DFT results

Formula  Space group  Method  Result
CaTi(BO3)2  R-3  r2SCAN  second-order elastic constant C11 306 GPa; second-order elastic constant C12 90.0 GPa; second-order elastic constant C13 81.1 GPa; second-order elastic constant C33 147 GPa; second-order elastic constant C44 48.3 GPa; second-order elastic constant C14 20.6 GPa
LiSc3Cl8  R-3m  r2SCAN+rVV10  second-order elastic constant C11 62.6 GPa; second-order elastic constant C12 17.7 GPa; second-order elastic constant C13 9.1 GPa; second-order elastic constant C33 27.6 GPa; second-order elastic constant C44 6.4 GPa; second-order elastic constant C14 1.0 GPa
ScNiIr  Imma  r2SCAN  second-order elastic constant C44 96.7 GPa; second-order elastic constant C55 100 GPa; second-order elastic constant C66 59.9 GPa
Ba2Y2O5  C2/m  r2SCAN  second-order elastic constant C11 162 GPa; second-order elastic constant C12 82.5 GPa; second-order elastic constant C13 68.9 GPa; second-order elastic constant C22 170 GPa; second-order elastic constant C23 104 GPa; second-order elastic constant C33 140 GPa
Y3Zn2Al4  C2/m  r2SCAN  second-order elastic constant C44 74.0 GPa; second-order elastic constant C55 43.8 GPa; second-order elastic constant C66 72.7 GPa; second-order elastic constant C15 -17.1 GPa; second-order elastic constant C25 7.2 GPa; second-order elastic constant C35 -23.7 GPa
BaRhF5  P2_12_12_1  r2SCAN  second-order elastic constant C11 66.9 GPa; second-order elastic constant C12 42.9 GPa; second-order elastic constant C13 37.7 GPa; second-order elastic constant C22 84.0 GPa; second-order elastic constant C23 43.9 GPa; second-order elastic constant C33 115 GPa
Fe4Ir5Ga  P4/mmm  r2SCAN  second-order elastic constant C11 314 GPa; second-order elastic constant C12 227 GPa; second-order elastic constant C13 225 GPa; second-order elastic constant C33 323 GPa; second-order elastic constant C44 153 GPa; second-order elastic constant C66 156 GPa
Y6GeC2S3  C2/m  r2SCAN  second-order elastic constant C11 187 GPa; second-order elastic constant C12 36.1 GPa; second-order elastic constant C13 49.1 GPa; second-order elastic constant C22 177 GPa; second-order elastic constant C23 71.2 GPa; second-order elastic constant C33 171 GPa
CuGaSeS  I2_12_12_1  r2SCAN  second-order elastic constant C11 105 GPa; second-order elastic constant C12 62.6 GPa; second-order elastic constant C13 62.1 GPa; second-order elastic constant C22 106 GPa; second-order elastic constant C23 63.1 GPa; second-order elastic constant C33 108 GPa
Sb5Se  Imm2  r2SCAN+rVV10  second-order elastic constant C11 82.0 GPa; second-order elastic constant C12 61.9 GPa; second-order elastic constant C13 -0.5 GPa; second-order elastic constant C22 64.6 GPa; second-order elastic constant C23 -0.2 GPa; second-order elastic constant C33 121 GPa
Lu3TaO7  C2221  r2SCAN  second-order elastic constant C11 208 GPa; second-order elastic constant C12 84.2 GPa; second-order elastic constant C13 118 GPa; second-order elastic constant C22 319 GPa; second-order elastic constant C23 114 GPa; second-order elastic constant C33 330 GPa
KMn2O4  P-1  r2SCAN+U  second-order elastic constant C24 -2.7 GPa; second-order elastic constant C25 -1.2 GPa; second-order elastic constant C26 6.8 GPa; second-order elastic constant C34 -0.2 GPa; second-order elastic constant C35 1.4 GPa; second-order elastic constant C36 4.6 GPa